formula  symmetry  system  theory  remark  result
AcGaF6  R-3m  (11-20) surface, 7.1 Å film  r2SCAN+D4  -  surface electron affinity (EA) 2.40 eV
InZnAsO  R-3m  -  r²SCAN  -  electronic DOS in a window of about ±0.2 eV centered on the Fermi energy 0.183 states/eV per atom
quartz-type boron arsenate  -  -  r²SCAN  -  average QTAIM atomic volume of B 1.1 Å³; average QTAIM atomic volume of As 7.1 Å³; average QTAIM atomic volume of O 13.5 Å³
BaLaAlTe4  P2_1/m  -  HSE06  -  computed min. direct gap 1.63 eV; computed energy gap including spin-orbit interaction 1.09 eV; computed SOC-corrected minimum direct gap 1.57 eV
half-Heusler TiPtGe  -  -  GW (G0W0@PBE)  -  computed band gap 1.27 eV
BaW2O6  C2/m  (11-1) surface, ending in 2 O over W, from the bulk band edges  r2SCAN+U  -  surface electron affinity (EA) 3.40 eV
VNICl3  P-1  nanosheet, 1L nanosheet  HISS  -  computed direct band gap 3.196 eV
Li2PbCl4  I-42d  -  r²SCAN  -  mean atomic volume 23.4 Å³ per atom
ordered Ba0.5Sr0.5As  P-62m  hole-type charge carriers  r2SCAN + spin-orbit coupling  The undoped crystal's own electrons and holes change the coefficient by 10 μV/K or more up to 10¹⁸ per cm³ at 600 K and up to 10¹⁹ at 900 K, and the second set's often at heavier doping and lower temperature too. Those values, of which some even have their sign reversed, hang on the gap, and on giving electrons and holes the same relaxation time. r2SCAN usually makes a gap too narrow. HSE06 gives these bands a gap of 0.82 eV  thermopower at 900 K for a doping level of 1e+18 cm⁻³ -262 μV/K; thermopower at 900 K for a doping level of 1e+19 cm⁻³ 51 μV/K; thermopower at 900 K for a doping level of 1e+20 cm⁻³ 246 μV/K; thermopower at 900 K for a doping level of 1e+21 cm⁻³ 102 μV/K
FrKSnO3  C2/c  -  r²SCAN  -  E_form -1.75 eV per atom
C12H16CaK2N12O16  C2/m  -  r2SCAN+rVV10  -  effective electron mass at 22° to the ab-plane normal 1.4 m0; me* at 8° from [10−1] 11 m0; electron m* (∥ b) 30 m0
Nb2Te3  C2/m  at 600 K  r2SCAN+rVV10  -  50% thermal conductivity accumulation frequency 39 cm-1; 90% thermal conductivity accumulation frequency 100 cm-1